First-principles data

r2SCAN+rVV10 predicts that Ca1 Se3 Sn1 (R$\bar{3}$) (for T = 600 K) has a cubic forces at classical thermal displacements percent of harmonic of 28, a four phonon percent of heat carrying phonons scattering of 10 and a tunnelling percent of conductivity of 22.

DFT-r2SCAN predicts that In1 Sn1 V6 (Pmma) has a volume of 15.7 Å³ per atom.

r2SCAN+rVV10 gives Au4 Bi5 Ga1 (C2/m) a states at Fermi level with spin-orbit coupling of 0.35 per eV per atom.

r2SCAN+U gives the Mo1 O7 Y3(110) surface (C222$_{1}$) (terminated by half a layer of O, with 2 O, 2 Y, 2 Y, 2 O, 2 O and 3 O beneath and, on the other side, terminated by half a layer of O, with 3 O, Y$_{2}$Mo$_{2}$, 3 O, 2 O and 2 O beneath) a mean surface energy of 1.00 J/m², a filled surface states above valence top of 0.28 eV and a mean tensile surface stress averaged over directions of 1.7 N/m.